Calculated properties

r2SCAN with spin–orbit coupling predicts that CaIn2TiO6 (space group R3) has an energy separation of the spin-split valence bands of 6 meV and a conduction-band spin splitting of 0.00 meV. r2SCAN+U gives LiCuPdF6 (space group Pc) an average Bader charge of Li of 0.92 e, an average Bader charge of Cu of 1.46 e, an average Bader charge of Pd of 1.63 e and an average Bader charge of F of -0.67 e. r2SCAN+rVV10 with HSE06 band edges gives a Va_K center in KNaTe (space group Pnma) (in the growth environment that most promotes this defect) (remark: further charges may be stable) a defect formation energy with EF halfway between the VBM and CBM of 0.18 eV. hybrid DFT (HSE06) predicts that Fe2Al9 (space group P2_1/c) has a density of states within about 0.4 eV of the Fermi energy of 0.307 states/eV per atom.